At the PBEsol level, In2BaB2O7 [Cmcm] shows a unit cell volume (Z = 4) of 672.4 Å³ and a volume per atom of 14.01 Å³.